Task: estimate the r2SCAN result for La5Tl3 (I4/mcm).
Answer: orbital-resolved DOS at EF for La 5d (eV⁻¹ per La atom) 0.75, orbital-resolved DOS at EF for La 4f (eV⁻¹ per La atom) 0.076, orbital-resolved DOS at EF for Tl 6s (eV⁻¹ per Tl atom) 0.016 and orbital-resolved DOS at EF for Tl 6p (eV⁻¹ per Tl atom) 0.43

Task: estimate the r2SCAN result for YAu2Zn (Pnma).
Answer: orbital-resolved DOS at EF for Y 4d (eV⁻¹ per Y atom) 1.02, orbital-resolved DOS at EF for Au 5d (eV⁻¹ per Au atom) 0.072 and orbital-resolved DOS at EF for Zn 3d (eV⁻¹ per Zn atom) 0.008

Task: estimate the r2SCAN result for Ca4PdAu2 (R-3m, #166).
Answer: orbital-resolved DOS at EF for Ca 3d (eV⁻¹ per Ca atom) 0.63, orbital-resolved DOS at EF for Pd 4d (eV⁻¹ per Pd atom) 0.056 and orbital-resolved DOS at EF for Au 5d (eV⁻¹ per Au atom) 0.034

Q: What does r2SCAN give for Rh3Zn7 (C2/m)?
A: The orbital-resolved DOS at EF for Rh 4d (eV⁻¹ per Rh atom) is 0.37 and the orbital-resolved DOS at EF for Zn 3d (eV⁻¹ per Zn atom) is 0.007.